InGa2Sn2 (I4/mmm) by r2SCAN meta-GGA => volume of the conventional unit cell (Z = 2) 253.9 Å³
NiSn (P6_3/mmc) by r2SCAN meta-GGA => cell volume V 68.01 Å³, number of formula units Z 2, volume per atom 17.00 Å³
CuSi2 (Pmma) by r2SCAN meta-GGA => volume of the unit cell (78 atoms) 1298 Å³
BaSc2TiO6 (R32) by DFT (PBE) => volume of the unit cell (hexagonal axes) 406.5 Å³, number of atoms in the cell 30
MgTe2O5 (Pbcn) by HSE06 hybrid DFT => unit cell volume (Z = 4) 468.5 Å³
K3NaCr2O8 (P-3m1) by r2SCAN meta-GGA => unit-cell volume 219.8 Å³, number of formula units Z 1, volume per atom 15.70 Å³
NaSrLaH6 (P3) by r2SCAN meta-GGA => conventional cell volume (Z = 1) 125.0 Å³
Sr4Te3S (Pm-3m) by SCAN => volume of the unit cell 282.8 Å³, number of formula units Z 1
ZrPt2Zn (P4/mmm) by r2SCAN meta-GGA => volume of the unit cell 65.36 Å³, number of formula units Z 1
Sc3Se4 (Cmmm) by r2SCAN meta-GGA => volume of the unit cell 318.6 Å³, number of atoms in the cell 14, volume per atom 22.76 Å³
ScZrAl (I4mm) by HSE06 hybrid DFT => cell volume (Z = 2) 125.9 Å³, volume per atom 20.98 Å³
A15 Nb3Au by DFT-LDA => conventional cell volume (Z = 2) 135.6 Å³, volume per atom 16.95 Å³